DFT results

Crystal & Space group & Functional & Remark & Intrinsic σ/τ at 600 K [×10¹⁸ per Ω m s] & Intrinsic σ/τ at 900 K [×10¹⁸ per Ω m s] \\
\hline
ordered SnSe0.25S0.75 & Pm & r2SCAN with spin–orbit coupling & The undoped crystal's own electrons and holes change the coefficient by 10 μV/K or more up to 10¹⁸ per cm³ at 900 K, and the second set's often at heavier doping and lower temperature too. Those values hang on the gap, and on giving electrons and holes the same relaxation time. r2SCAN usually makes a gap too narrow. HSE06 gives these bands a gap of 0.99 eV & 0.0016 & 0.045 \\